## CaLa2Sc in P4/mmm, No. 123
r²SCAN results
formation energy: 0.08 eV per atom

## Mg4Zr4Pd7Pt in Cm, No. 8
BEEF-vdW results
formation energy: -0.65 eV per atom

## C30H36N2O2 in P-1
r²SCAN+rVV10 results
formation energy: -0.15 eV per atom

## C14H8N2S2 in P2_1/c, No. 14
r²SCAN+rVV10 results
formation energy: 0.05 eV per atom

## V4W3Mo4 in C2/m, No. 12
r²SCAN results
formation energy: -0.10 eV per atom

## Ca2PdH4 in Pnma, No. 62
r²SCAN results
formation energy: -0.63 eV per atom

## B1 CrN
vdW-DF-cx results
formation energy: -0.65 eV per atom
lab value: formation enthalpy = -123.01 kJ/mol, or -0.63746 eV/atom (298 K)

## CaPb2As2O6 in C2/m, No. 12
r²SCAN results
formation energy: -1.70 eV per atom

## Ag2Ni2AsP in P4mm
HSE06 results
remark: doubtful: it includes the strain energy of another functional's geometry
formation energy: -0.09 eV per atom

## ordered Hf0.5Zr0.5Zn in P4mm, No. 99
PET-OMAD-S (machine-learned potential) results
formation energy: -0.18 eV per atom

## KPbMnCl5 in C2/c, No. 15
r²SCAN+U+rVV10 results
formation energy: -1.63 eV per atom

## LiCu4B10C10N10I5 in P1, No. 1
r²SCAN+rVV10 results
formation energy: -0.77 eV per atom

## TiRhAg2Al8 in P422, No. 89
r²SCAN results
formation energy: -0.12 eV per atom

## ordered Mg0.6Hg0.1Zn0.3 in P6_3mc, No. 186
r²SCAN results
formation energy: -0.09 eV per atom

## Ir6Cu3MgZn2 in Cmm2, No. 35
PET-OMAD-S (machine-learned potential) results
formation energy: -0.06 eV per atom

## ZnCuAg4 in C2/m, No. 12
r²SCAN results
formation energy: 0.04 eV per atom

## Cs2KPu3O12 in R-3m, No. 166
r²SCAN+U results
formation energy: -2.33 eV per atom

## 2H delafossite AuAlO2
r²SCAN results
formation energy: -2.08 eV per atom

## C18H10F2N2 in P2_1/c, No. 14
SCAN results
remark: doubtful: it includes the strain energy of another functional's geometry
formation energy: -0.19 eV per atom

## Sr2CrPuO6 in P-1, No. 2
r²SCAN+U results
formation energy: -3.02 eV per atom

## 6H-SrMnO3
r²SCAN+U results
formation energy: -2.54 eV per atom

## CuNbO3 in P-1, No. 2
r²SCAN results
formation energy: -2.10 eV per atom

## Ni12AlBi3 in P4/mmm
LDA results
remark: doubtful: it includes the strain energy of another functional's geometry
formation energy: -0.03 eV per atom

## Ti4Sb2S11 in P-1, No. 2
r²SCAN+rVV10 results
formation energy: -1.11 eV per atom

## ordered CuIn0.2Al0.8 in P4/mmm, No. 123
HSE06 results
formation energy: -0.11 eV per atom

## HfPt3Se6Te2 in P3m1, No. 156
LDA results
remark: doubtful: it includes the strain energy of another functional's geometry
formation energy: -0.57 eV per atom

## Ba3Bi2C7 in I4/mmm, No. 139
GGA-PBEsol results
formation energy: 2.02 eV per atom

## Sn3S5Se in Cm, No. 8
rev-vdW-DF2 results
formation energy: -0.48 eV per atom

## CaAu5Si2 in Immm, No. 71
MACE-MPA-0 (machine-learned potential) results
formation energy: -0.31 eV per atom

## NbPtAg4 in F-43m, No. 216
r²SCAN-L results
formation energy: 0.35 eV per atom

## Cu2SiSe3 in Cmc2_1, No. 36
PET-OMAD-S (machine-learned potential) results
formation energy: -0.27 eV per atom

## NaAlSiO4 in P2_13, No. 198
r²SCAN results
formation energy: -2.96 eV per atom
lab value: NaAlSiO4 (nepheline, P63): formation enthalpy = -490.9 kcal/mol (298 K)